Calculated properties

Q: What does r2SCAN+D4 give for antifluorite dipotassium monoxide?
A: The volume of the conventional unit cell is 255.5 Å³, the number of formula units Z is 4 and the volume per atom is 21.29 Å³.

Task: estimate the DFT-PBEsol result for Pt6CuNi3Al6 (space group I4mm).
Answer: unit cell volume (Z = 2) 438.2 Å³

Q: What does DFT-PBEsol give for CsScMnI6 (space group P312)?
A: The unit cell volume is 405.3 Å³ and the number of formula units Z is 1.

Task: estimate the MACE-MPA-0 (machine-learned potential) result for BaRhTeO6 (space group P312).
Answer: unit cell volume (9 atoms) 143.7 Å³

Q: What does DFT (r2SCAN) give for Cu2(SeO3)2·H2O (space group P21/c)?
A: The conventional cell volume (Z = 4) is 617.2 Å³.

Task: estimate the DFT (r2SCAN) result for Mg2Pd21P6 (space group Fm-3m).
Answer: conventional cell volume (116 atoms) 1730 Å³ and volume per atom 14.91 Å³

Q: What does hybrid DFT (HSE06) give for Fe2Pt3Ni7 (space group C2/m)?
A: The unit-cell volume (24 atoms) is 301.6 Å³.

Q: What does r2SCAN+rVV10 give for HfPtSe2Te2 (space group P-3m1)?
A: The volume of the unit cell is 153.2 Å³ and the number of atoms in the cell is 6.

Task: estimate the DFT (r2SCAN) result for Nb3Sb2Te5 (space group P42/mnm).
Answer: unit-cell volume 969.2 Å³, number of formula units Z 4 and volume per atom 24.23 Å³

Q: What does DFT (r2SCAN) give for GdBiF6 (space group Pmc21)?
A: The unit-cell volume (16 atoms) is 207.5 Å³.

Task: estimate the DFT (r2SCAN) result for Ti2AgAu3 (space group Imma).
Answer: unit cell volume (24 atoms) 410.2 Å³ and volume per atom 17.09 Å³

Q: What does DFT-PBEsol give for Cd2ZnHg5S6Se2 (space group P1)?
A: The conventional cell volume (16 atoms) is 404.2 Å³.

Task: estimate the DFT-PBEsol result for NiCu2Al3 (space group Fmm2).
Answer: cell volume V 336.1 Å³, number of atoms in the cell 24 and volume per atom 14.00 Å³

Task: estimate the r2SCAN+U result for CoMnV4O12 (space group C2/m).
Answer: unit-cell volume (Z = 2) 403.2 Å³ and volume per atom 11.20 Å³

Q: What does SG4 give for Ca2RuZn3 (space group R-3m)?
A: The cell volume (hexagonal axes) is 329.4 Å³, the number of formula units Z is 3 and the volume per atom is 18.30 Å³.

Q: What does DFT (r2SCAN) give for Ir3PdSi4 (space group Pm)?
A: The cell volume V (8 atoms) is 115.0 Å³.

Q: What does DFT (r2SCAN) give for CaLaAgSn (space group F-43m)?
A: The unit cell volume is 451.4 Å³, the number of atoms in the cell is 16 and the volume per atom is 28.21 Å³.

Task: estimate the DFT-PBEsol result for InGaTe2 (space group R-3m).
Answer: cell volume V (hexagonal axes) 321.7 Å³ and number of formula units Z 3

Q: What does DFT (r2SCAN) give for Fr2NaAlH6 (space group Fm-3m)?
A: The volume of the unit cell is 670.4 Å³, the number of formula units Z is 4 and the volume per atom is 16.76 Å³.

Q: What does DFT (LDA) give for TlCuSe (space group P4/nmm)?
A: The volume of the conventional unit cell is 123.8 Å³, the number of atoms in the cell is 6 and the volume per atom is 20.63 Å³.

Task: estimate the r2SCAN+rVV10 result for La3Cu2Si4 (space group P-62m).
Answer: unit cell volume (9 atoms) 191.3 Å³

Task: estimate the r2SCAN+rVV10 result for Cm2SBr4 (space group C2/c).
Answer: cell volume V 759.9 Å³ and number of atoms in the cell 28

Task: estimate the DFT (r2SCAN) result for CsS2IO8 (space group C2/m).
Answer: conventional cell volume (24 atoms) 453.8 Å³

Task: estimate the r2SCAN+U result for Ni5O6 (space group Cm).
Answer: cell volume 216.7 Å³ and number of formula units Z 2